InPd$_{2}$Th$_{2}$ (P4/mbm, No. 127) was studied in r2SCAN, where its principal EFG component V$_{zz}$ at the Th site equals 3.27 ×10²¹ V/m², its EFG asymmetry parameter η at the Th site equals 0.49, its abs(C$_{Q}$) for Th equals 246 MHz, its highest ν$_{NQR}$(Th) equals 70.6 MHz, its principal EFG component V$_{zz}$ at the Pd site equals 12.4 ×10²¹ V/m² and its EFG asymmetry parameter η at the Pd site equals 0.33.

RuMn$_{3}$Y$_{2}$Ge$_{4}$ (P-4m2, No. 115) was studied in r2SCAN, where its principal EFG component V$_{zz}$ at the Y site equals -2.34 ×10²¹ V/m², its EFG asymmetry parameter η at the Y site equals 0.01, its principal EFG component V$_{zz}$ at the Ru site equals 0.06 ×10²¹ V/m², its EFG asymmetry parameter η at the Ru site equals 0.00, its abs(C$_{Q}$) for Ru equals 0.635 MHz and its highest ν$_{NQR}$(Ru) equals 0.191 MHz.

TcOF$_{4}$ (P6$_{3}$/m, No. 176) was studied in r2SCAN+rVV10, where its principal EFG component V$_{zz}$ at the Tc site equals 27.8 ×10²¹ V/m², its EFG asymmetry parameter η at the Tc site equals 0.20, its abs(C$_{Q}$) for Tc equals 86.6 MHz, its highest ν$_{NQR}$(Tc) equals 14.4 MHz, its principal EFG component V$_{zz}$ at the O site equals -2.15 ×10²¹ V/m² and its EFG asymmetry parameter η at the O site equals 0.49.

GdNiCuSi2 (I-4m2) was studied in r2SCAN, where its principal EFG component V$_{zz}$ at the Si site equals 1.82 ×10²¹ V/m² and its EFG asymmetry parameter η at the Si site equals 0.52.